Compound	Symmetry	Case	Functional	Heat-carrier mean free path (median) [nm]	Median group velocity v_g of the heat carriers [km/s]	Median lifetime of heat-carrying phonons [ps]
Hf2N2S	P63/mmc	at 600 K	r²SCAN	22	2.5	8.5
cubic YOF	No. 216	calculated at 300 K	r²SCAN	22	3.8	5.8
ZnCr2Se4	Fd-3m	at 300 K	r²SCAN	130	2.5	39
Sr2TmRuO6	No. 14	calculated at 300 K	r²SCAN	21	2.7	6.9
Na5PuO6	No. 12	calculated at 300 K	r²SCAN	8.6	2.8	3.9
CaIr2P2	No. 154	calculated at 300 K	r²SCAN	54	2.2	21
Na2MoO3(SeO3)	No. 198	calculated at 300 K	r²SCAN	17	2.6	6.8